Computed values

formula & symmetry & case & functional & result \\
\hline
monoclinic La₄SnSbTe₂ & P2/m, No. 10 & - & r2SCAN+rVV10 & La–Sn nearest-neighbor distance 3.20 angstrom; La–Sb nearest-neighbor distance 3.22 angstrom; La–Te nearest-neighbor distance 3.29 angstrom \\
rhombohedral ordered GeTe₀.₇₅Se₀.₂₅ & R3m, No. 160 & - & HSEsol & low-frequency dielectric constant 100 \\
trigonal Ni₃AgCu₂ intermetallic & P3m1, No. 156 & - & r2SCAN & DOS within ~0.2 eV of E_F 0.776 states/eV per atom; spin polarization around the Fermi energy -57.32 %; maximum local spin moment 0.744 μB \\
orthorhombic tantalum germanide TaGe & Immm, No. 71 & - & r2SCAN & ε_2^inter(3 eV) 16; ε_2^inter(5 eV) 9.4 \\
tetragonal strontium lanthanum indium oxide Sr₂LaInO & P4/mmm, No. 123 & - & r2SCAN+rVV10 & ε_2^inter(3 eV) 7.2; ε_2^inter(5 eV) 5.0 \\
rock-salt RbCl & - & electron carriers & r2SCAN+SOC & maximum S²σ/τ at 300 K 2.7 ×10¹⁰ W/(m K² s); maximum S²σ/τ at 600 K 7.6 ×10¹⁰ W/(m K² s); maximum S²σ/τ at 900 K 14 ×10¹⁰ W/(m K² s) \\
tetragonal nickel rhodium niobium oxide NiRhNbO₆ & P4₂nm, No. 102 & - & r2SCAN+U & O 2p orbital occupancy per atom 4.9; barycentre of the filled part of the O 2p band referenced to the valence band edge E_v -3.28 eV \\
monoclinic Y₄SnSbSe₂ & P2/m, No. 10 & - & r2SCAN+rVV10 & single-crystal elastic constant C44 56.1 GPa; single-crystal elastic constant C55 57.4 GPa; single-crystal elastic constant C66 46.9 GPa; single-crystal elastic constant C15 -20.1 GPa; single-crystal elastic constant C25 18.2 GPa; single-crystal elastic constant C35 3.4 GPa \\